DFT (r2SCAN) gives IrSiS [P21/c] (600 K) a cutoff frequency for 50% of the phonon heat transport of 72 cm⁻¹ and a cutoff frequency for 90% of the phonon heat transport of 113 cm⁻¹.
r2SCAN+rVV10 predicts that C8H14B2F8N2 [P21/c] has an electron DOS mass mde of 8.6 m₀, a CB effective density of states at 300 K of 6.4e+20 cm^-3, an energy separation to the next conduction band of 0.00 eV, an effective mass of a hole (m*h) of 33 m₀, a density-of-states mass md* for holes of 13 m₀ and an effective valence band density of states (300 K) of 1.2e+21 cm^-3.
r2SCAN+rVV10 gives BiSbAs [Cm] a CIELAB lightness L* of 86, a CIELAB red-green coordinate a* of -1, a b* coordinate in CIELAB colour space of -4 and a chroma C* of 5.
PBEsol+DMFT at 600 K with a fixed double counting predicts that VCo3Pd2 [Pmmm] (double counting: fixed, bands: pbesol, kelvin: 600) has a magnetic-ion contribution to the states at the poorer edge of the DMFT gap (0 if there is no gap or a wide band sets it) of 0.00 %.
r2SCAN with HSE06 band edges predicts that a Se_P center in SrGe2P2 [P42mc] (at the allowed chemical potentials that minimize its formation energy) has a formation energy E_f of the defect with charge +1 for a Fermi level at the top of the valence band of 1.03 eV and a formation energy E_f of the defect with charge 0 for a Fermi level at the top of the valence band of 2.14 eV.
r2SCAN with spin–orbit coupling gives YMgNi10 [Pmmm] an anisotropy constant K of 0.52 MJ/m³, a magnetocrystalline energy of 0.050 meV per magnetic atom, a μ₀H_a of 3.9 T, a hardness parameter κ of 2.43, a theoretical maximum energy product of 22 kJ/m³ and a spin magnetisation of 0.33 T.
DFT (r2SCAN) gives NdAlGe2O7 [P21/c] (600 K) a median mean free path of heat carriers of 29 nm, a median group speed of heat-conducting phonon modes of 3.3 km/s and a τ_median of heat-conducting phonons of 6.4 ps.
rev-vdW-DF2 predicts that Ga3AsTe2Se [Cm] has a calculated VBM–CBM gap of 0.37 eV.
hybrid DFT (HSE06) predicts that ordered In0.25Al0.75P [Pmm2] has a density of 3.062 g/cm3, a mean nearest-neighbour distance of 2.389 Å, a length of lattice vector a of 3.942 Å, a b-axis lattice constant of 7.892 Å, a c-axis length of 5.574 Å and an average P-site bond length (4 nearest neighbors) of 2.417 Å.
DFT (r2SCAN) gives Ti4Pt4In2BiSb [I-4] (under uniaxial strain of +3% in the [110] direction) a cell volume per atom of 20.4 Å^3/atom.
DFT (r2SCAN) predicts that Sc3Mg2Co [Cmmm] has a principal component of the electric field gradient at the magnesium site of 0.78 ×10²¹ V/m², a ηQ(Mg) of 0.45, a modulus of the magnesium nuclear quadrupole coupling e²Qq/h of 3.76 MHz, a maximum magnesium nuclear quadrupole resonance (NQR) frequency of 1.09 MHz, a principal component of the electric field gradient at the cobalt site of -1.93 ×10²¹ V/m² and a ηQ(Co) of 0.56.
r2SCAN+rVV10 gives RbCuCl3 [C2/c] a ΔEf of -1.44 eV per atom.
r2SCAN+rVV10 with HSE06 band edges predicts that P42/mnm MgSb2O6(100) on P42/mnm TiO2(100) has a hole barrier from MgSb2O6 into TiO2 of -0.425 eV and an electron barrier from TiO2 into MgSb2O6 of -0.528 eV.
DFT (r2SCAN) predicts that a Va_As[0] center in Sr2FeCrAsO3 [P4/nmm] (As-rich conditions) has a formation energy E_f of 3.57 eV.
r2SCAN with spin–orbit coupling predicts that holes in Mg4B6O12S [I-43m] has a Seebeck coefficient (1e+18 cm⁻³ doping, 900 K) of 839 uV/K, a Seebeck coefficient (1e+19 cm⁻³ doping, 900 K) of 640 uV/K, a Seebeck coefficient (1e+20 cm⁻³ doping, 900 K) of 442 uV/K and a Seebeck coefficient (1e+21 cm⁻³ doping, 900 K) of 246 uV/K.
DFT (r2SCAN) gives Bi5Nb2O12 [C2/m] a net spin moment of 0.00 μ_B/atom.
r2SCAN+rVV10 gives Pb2F3 [Pm] a net spin moment of 0.00 μ_B/atom.
r2SCAN+rVV10 gives C12H6CdF2N2O4 [C2/c] a principal component of the electric field gradient at the fluorine site of 27.8 ×10²¹ V/m² and a ηQ(F) of 0.18.
r2SCAN+rVV10 gives BiGeTe3(10-12) [P-31m] (top layer Te, then BiGe, Te, Te and Te) a surface formation energy of 0.41 J/m².
DFT-LDA predicts that CSe2 [Pa-3] (remark: doubtful: it includes the strain energy of another functional's geometry) has an energy difference ΔE with respect to the R-3c phase of 682.3 meV per atom.
CHGNet 0.3.0 (machine-learned potential) gives SrPt4O8 [R-3m] a frequency of the lowest Γ-point optical mode (negative values denote imaginary frequencies) of -69.92 cm⁻¹.
DFT (r2SCAN) gives HfZr2SiC4 [P3m1] (+1.5% biaxial strain in the (11-20) plane) an E_strain of 5.693 meV per atom and an average in-plane stress (tensile positive) of 4.128 GPa.
r2SCAN+rVV10 with HSE06 band edges predicts that a film of cubic Ir2P(111) on cubic SrTe(100) (remark: this method failed a lab check: a barrier's change between two metals on one substrate) has a Schottky barrier height for electrons of 0.95 eV and a Schottky barrier height for holes of 1.24 eV.
DFT (r2SCAN) predicts that ordered Sc0.4Al0.6N [Imm2] (remark: without LO-TO splitting) has a highest optical phonon frequency at Γ of 768 cm⁻¹.